DFT results

formula; functional; remark; result
monolayer W0.75Mo0.25Te2 stacked on monolayer PtSTe; r²SCAN+rVV10; -; "binding energy per unit area 15.9 meV Å⁻²; interlayer separation 3.90 angstrom; interface dipole barrier -0.0663 eV"
monolayer MoSTe stacked on monolayer GaSe; r²SCAN+rVV10; -; "binding energy per unit area 14.67 meV Å⁻²; interlayer separation 3.706 angstrom; interface dipole barrier -0.055 eV"
monolayer PdS2 stacked on monolayer BiTeI; r²SCAN+rVV10; -; "binding energy per unit area 12.62 meV Å⁻²; interlayer separation 3.392 angstrom"
CdI2 on Bi2Te2S; r²SCAN+rVV10; -; "binding energy per unit area 11.06 meV Å⁻²; interlayer separation 3.786 angstrom; interface dipole barrier -0.065 eV"
monolayer ZnPS3 stacked on monolayer phosphorene; r²SCAN+rVV10; -; "binding energy per unit area 15.91 meV Å⁻²; interlayer separation 3.518 angstrom; interface dipole barrier -0.07 eV"
monolayer CdPSe3 stacked on monolayer SnS2; r²SCAN+rVV10; -; "binding energy per unit area 12.3 meV Å⁻²; interlayer separation 3.48 angstrom; interface dipole barrier -0.0384 eV"
monolayer HfSeS stacked on monolayer HfS2; r²SCAN+rVV10; -; "binding energy per unit area 13.67 meV Å⁻²; interlayer separation 3.323 angstrom; interface dipole barrier -0.006 eV"
monolayer CdPSe3 stacked on monolayer WTe2; r²SCAN+rVV10; -; "binding energy per unit area 14.89 meV Å⁻²; interlayer separation 3.75 angstrom; interface dipole barrier 0.005 eV"
monolayer W0.75Mo0.25S2 stacked on monolayer MoTeS; r²SCAN+rVV10; -; "binding energy per unit area 17.95 meV Å⁻²; interlayer separation 3.354 angstrom; interface dipole barrier -0.069 eV"
monolayer W0.5Mo0.5Se2 stacked on monolayer MoSe2; r²SCAN+rVV10; -; "binding energy per unit area 17.3 meV Å⁻²; interlayer separation 3.55 angstrom; interface dipole barrier 0.00782 eV"
monolayer HfNCl stacked on monolayer BiOBr; r²SCAN+rVV10; -; "binding energy per unit area 12.0 meV Å⁻²; interlayer separation 3.41 angstrom; interface dipole barrier -0.0127 eV"
monolayer GeBi2Te4 stacked on monolayer HfNCl; r²SCAN+rVV10; -; "binding energy per unit area 12.9 meV Å⁻²; interlayer separation 3.48 angstrom; interface dipole barrier 0.121 eV"
monolayer WSi2N4 stacked on monolayer SnS2; r²SCAN+rVV10; -; "binding energy per unit area 16.19 meV Å⁻²; interlayer separation 3.375 angstrom; interface dipole barrier -0.105 eV"
Mo0.25W0.75Se2 on HfS2; r²SCAN+rVV10; -; "binding energy per unit area 15.67 meV Å⁻²; interlayer separation 3.438 angstrom; interface dipole barrier -0.072 eV"
monolayer SnS stacked on monolayer WSTe; r²SCAN+rVV10; -; "binding energy per unit area 19.15 meV Å⁻²; interlayer separation 3.621 angstrom; interface dipole barrier 0.111 eV"
PtSeTe on BiTeI; r²SCAN+rVV10; unreliable, as it has next to no gap; "binding energy per unit area 12.1 meV Å⁻²; interlayer separation 3.78 angstrom; interface dipole barrier -0.0480 eV"